Simulation summary

crystal & space group & system & theory & remark & result \\
\hline
ZrSnTe4 & Cmc21 & electron transport & r2SCAN + SOC & The undoped crystal's own electrons and holes change the coefficient by 10 μV/K or more up to 10¹⁹ per cm³ at 600 K and up to 10²⁰ at 900 K, and the second set's often at heavier doping and lower temperature too. Those values, of which some even have their sign reversed, hang on the gap, and on giving electrons and holes the same relaxation time. r2SCAN usually makes a gap too narrow. HSE06 gives these bands a gap of 0.50 eV & Seebeck coefficient S at T = 600 K and doping concentration 1e+18 cm⁻³ -45 μV/K; Seebeck coefficient S at T = 600 K and doping concentration 1e+19 cm⁻³ -303 μV/K; Seebeck coefficient S at T = 600 K and doping concentration 1e+20 cm⁻³ -203 μV/K; Seebeck coefficient S at T = 600 K and doping concentration 1e+21 cm⁻³ -63 μV/K \\
Na2GeBr2Cl2 & Cmmm & - & PBEsol & - & lowest optical phonon frequency at Γ (imaginary shown as negative) 39.66 cm-1; average high-frequency dielectric constant 3.670; long-wavelength index of refraction (isotropic average) 1.916 \\
Cs2S3 & Cmc21 & evaluated at temperature T = 300 K & r2SCAN+rVV10 & - & 50% quantile of the κL-weighted phonon frequency distribution for a 100 nm grain size 27 cm-1; 90% quantile of the κL-weighted phonon frequency distribution for a 100 nm grain size 55 cm-1 \\
C14H12F2N4S2 & P-1 & - & r2SCAN+rVV10 & - & first-neighbor distance r(C–H) 1.08 Å; first-neighbor distance r(C–N) 1.32 Å; first-neighbor distance r(C–F) 1.34 Å; minimum C–C interatomic distance 1.38 Å; first-neighbor distance r(C–S) 1.74 Å \\